Simulation summary

| Compound | Space group | Case | Method | Result |
|---|---|---|---|---|
| Sc3Rh2Ir | P-3m1 | - | r2SCAN | 450 nm reflectance 30 %; 550 nm reflectance 47 %; 633 nm reflectance 62 %; 650 nm reflectance 64 % |
| La2HfO5 | No. 15 | hole carriers | HSE06 with spin–orbit coupling | (S²σ/τ)_max at room temperature 20 ×10¹⁰ W/(m K² s); (S²σ/τ)_max at T = 600 K 26 ×10¹⁰ W/(m K² s); (S²σ/τ)_max at T = 900 K 27 ×10¹⁰ W/(m K² s) |
| Fm-3m Ag(100) on P6/mmm ScB2(10-11) | - | - | r²SCAN+rVV10 | work of separation (WoS) 2.24 J/m²; shortest distance across the interface 2.27 Å; V_CPD 0.498 eV |
| InAl3N2As2 | No. 156 | external pressure of 10 GPa | rev-vdW-DF2 | volume per atom 16.3 Å³/atom |
| InAlTe3 | No. 9 | temperature: 300 K | r²SCAN+rVV10 | upper cut-off frequency enclosing 50% of the integrated spectral thermal conductivity κ(ω) 26 cm⁻¹; upper cut-off frequency enclosing 90% of the integrated spectral thermal conductivity κ(ω) 53 cm⁻¹ |
| ScGa2AlO6 | No. 15 | - | r2SCAN | [10−1] hole mass 1.1 m0; hole eff. mass (26° from ab-plane normal) 4.8 m0; hole effective mass along the b axis 6.6 m0 |
| AgMg3(CO3)4 | No. 5 | temperature: 300 K | r2SCAN | lattice contribution to the thermal conductivity parallel to a 3.9 W/m-K; lattice contribution to the b-axis thermal conductivity 3.1 W/m-K; κL,c 4.4 W/m-K |
| Hf15NbRh4Zn4 | I4mm | - | HISS | near-Fermi-level density of states (DOS, window half-width ≈ 0.4 eV) 0.445 states/eV per atom |